Simulation summary

When monoclinic Si3C4 (C2/m, #12) is calculated with DFT-r2SCAN, the reciprocal of the direction-averaged inverse hole effective mass is 0.433 m_0.
When VFe5Rh6 (P2/m) is calculated with DFT-r2SCAN, the plasma frequency is 3.58 eV, the rms band velocity at the Fermi level is 3.25 ×10⁵ m/s, the interconnect figure of merit ρλ is 16.3 ×10⁻¹⁶ Ω m², the minimum plasma frequency is 2.91 eV, the ħω_p (max) is 4.09 eV and the figure of merit ρλ along the optimal transport axis is 13.3 ×10⁻¹⁶ Ω m².
We ran DFT-r2SCAN on tetragonal CuBe2GaSe4 (I-42m, #121) and found that its frequency of the most intense Raman mode is 213 cm⁻¹, its % of total integrated Raman intensity in the dominant peak is 33, its scattering efficiency of the strongest Raman line is 1500 ×10⁻⁹ per cm per sr, its Raman efficiency summed over all modes is 4600 ×10⁻⁹ per cm per sr and its ⟨ε_∞⟩ is 6.97.
We ran r²SCAN+U on NiSiF6 (R-3) (at 600 K) and found that its lattice thermal conductivity κ_L in the a direction is 4.0 W/mK, its κ_L,b is 4.0 W/mK and its κ_L,c is 5.3 W/mK.
When tetragonal ZrTiPdIn (P4mm, #99) is calculated with DFT-PBEsol, the frequency of the lowest Γ-point optical mode (negative values denote imaginary frequencies) is 94.07 cm⁻¹, the ab-plane electron-phonon resistivity at 300 K is 36.81 uOhm cm, the phonon-limited electrical resistivity ρ_c at 300 K is 36.45 uOhm cm, the electron-phonon coupling parameter is 0.533 and the 300 K electron mean free path is 3.960 nm.
When C4H2N4S4 (C2/c) is calculated with r²SCAN+rVV10, the S 3p electron count per atom (filled states) is 3.8 and the occupied S 3p band center relative to the valence band maximum is -3.32 eV.
When tetragonal HfTi2Pd4Sb4 (I-42m, #121) (600 K) is calculated with DFT-r2SCAN, the κ_L along a in a single 100 nm grain is 2.5 W/mK, the b-axis κ_ph within one 100 nm crystallite is 2.5 W/mK and the c-axis κ_ph within one 100 nm crystallite is 2.4 W/mK.
When stannite-type Cu2CdSnTe4 is calculated with r²SCAN+rVV10, the total magnetic moment per atom is 0.00 μB/atom.
When tetragonal LaNiGa3 (I4mm, #107) is calculated with DFT-r2SCAN, the frequency of the lowest Γ-point optical mode (negative values denote imaginary frequencies) is 84.37 cm⁻¹.
When InP (110) covered by NdAlO3 (11-20) is calculated with r²SCAN+rVV10 with HSE06 band edges (remark: 4f levels left out), the band offset VBM(NdAlO3) − VBM(InP) is -2.72 eV and the band offset CBM(NdAlO3) − CBM(InP) is 1.57 eV.
We ran r²SCAN shifted to the HSE06 gap on orthorhombic SrCa3Sn2 (Pmc21, #26) and found that its long-wavelength refractive index is 3.72, its clamped-ion dielectric permittivity ε(∞) is 13.9, its refractive index at a wavelength of 589 nm is 4.10, its optical birefringence (λ → ∞) is 0.073, its birefringence at 589 nm is 1.399 and its absorption threshold for vertical transitions at α = 1 μm⁻¹ is 0.95 eV.
When monoclinic Ni2F5 (C2/m, #12) is calculated with r²SCAN+U, the onset of interband transitions is 0.61 eV, the percentage of solar radiation absorbed by an opaque slab is 76 %, the visible light transmittance of a 10 nm film is 84 %, the hyperbolic bandwidth is 0.25 eV and the ⟨ε_2^inter⟩ (800–2500 nm) is 5.6.
We ran DFT-r2SCAN on rhombohedral RbNaGa2H8 (R-3, #148) and found that its hull distance is 5 meV atom⁻¹, its cohesive energy of the solid is 2.39 eV per atom and its mass density is 2.33 g/cm3.
We ran self-consistent phonons (a learned potential corrected by r²SCAN, on DFT's structure as the potential relaxed it when warm) on tetragonal BaLa4Ag5 (P4/mmm, #123) (temperature: 300) and found that its lowest static phonon frequency in the supercell at 300 K (SCPH, r2SCAN-corrected potential) is 12 cm⁻¹, its static-limit frequency of the lowest-lying mode that doubles the unit cell, from SCPH at 300 K with a machine-learned potential corrected to the r2SCAN level is 12 cm⁻¹, its static ω(Γ) of the lowest optical branch at T = 300 K (SCPH, ML potential corrected to r2SCAN) is 24 cm⁻¹, its σ^A (300 K, SCPH, r²SCAN-corrected MLIP, incl. zero-point motion) is 0.34, its equilibrium volume at 300 K (SCPH, r2SCAN-corrected MLIP) is 29.20 Å³ per atom and its vibrational free energy at 300 K from SCPH with an r2SCAN-corrected potential is -92.1 meV atom⁻¹.
When monoclinic Pd2VSe3 (P21/m, #11) is calculated with DFT-HSE06, the magnitude of the largest V magnetic moment within atomic spheres is 1.07 Bohr magnetons, the magnitude of the largest Pd magnetic moment within atomic spheres is 0.33 Bohr magnetons and the magnitude of the largest Se magnetic moment within atomic spheres is 0.20 Bohr magnetons.
We ran DFT-r2SCAN on tetragonal MgP2 (P43212, #96) and found that its hole effective mass m_h* in the (001) plane is 1.8 m_0 and its hole effective mass along [001] is 1.4 m_0.
We ran r²SCAN+rVV10 on the Ag (100)/RuP2 (101) interface (remark: this method failed a lab check: work of separation) and found that its interfacial work of separation is 2.33 J/m2.
We ran DFT-r2SCAN on a vacancy–C defect pair (Vac_As–C_As) in cubic AlAs and found that its E_bind (> 0 is attractive) for C_As¹⁻ + Vac_As³⁺ → (C_As–Vac_As)²⁺ is 1.17 eV, its E_bind (> 0 is attractive) for C_As¹⁻ + Vac_As¹⁺ → (C_As–Vac_As)⁰ is 0.58 eV and its E_bind (> 0 is attractive) for C_As¹⁻ + Vac_As¹⁻ → (C_As–Vac_As)²⁻ is -0.20 eV.
We ran MACE-MPA-0 (machine-learned potential) on Ba3GeO (Pm-3m) and found that its G_VRH is 21.99 GPa, its polycrystalline Young's modulus (Hill) is 55.99 GPa, its elastic stiffness constant C11 is 78.58 GPa, its elastic stiffness constant C12 is 22.39 GPa, its elastic stiffness constant C44 is 18.66 GPa and its Hill-averaged Poisson ratio is 0.273.
We ran DFT-r2SCAN on orthorhombic TiCuIn (Cmcm, #63) and found that its elastic stiffness constant C44 is 64.7 GPa, its elastic stiffness constant C55 is 53.3 GPa and its elastic stiffness constant C66 is 79.3 GPa.
When monoclinic Na3LiSr2O4 (Cm, #8) ((100) in-plane biaxial strain of +2%, no out-of-plane cell relaxation) is calculated with DFT-r2SCAN (remark: without LO-TO splitting), the ω_max(Γ) is 461 cm⁻¹.
When a P antisite on the In site (P_In) in cubic In3AlP4 (P-43m, #215) is calculated with r²SCAN with HSE06 band edges, the (1+/2+) thermodynamic transition level above the valence band edge is 1.05 eV, the (1+/2+) thermodynamic transition level below the conduction band edge is 0.95 eV, the (0/1+) thermodynamic transition level above the valence band edge is 1.29 eV, the (0/1+) thermodynamic transition level below the conduction band edge is 0.72 eV, the (1-/0) thermodynamic transition level above the valence band edge is 1.79 eV and the (1-/0) thermodynamic transition level below the conduction band edge is 0.21 eV.
When monoclinic Ca3Ce2ThAs6 (C2/m, #12) is calculated with r²SCAN+rVV10, the principal component of the electric field gradient at the thorium site is 8.86 ×10²¹ V/m², the quadrupole asymmetry parameter for thorium is 0.03, the Th quadrupolar coupling constant C_Q (absolute value) is 666 MHz and the highest pure quadrupole resonance frequency of thorium is 200 MHz.
When tetragonal TiTaHfAl5 (P4/mmm, #123) is calculated with DFT-PBEsol, the frequency of the lowest Γ-point optical mode (negative values denote imaginary frequencies) is 117.4 cm⁻¹, the ab-plane electron-phonon resistivity at 300 K is 15.35 uOhm cm, the phonon-limited electrical resistivity ρ_c at 300 K is 27.71 uOhm cm, the electron-phonon coupling parameter is 0.190 and the 300 K electron mean free path is 11.32 nm.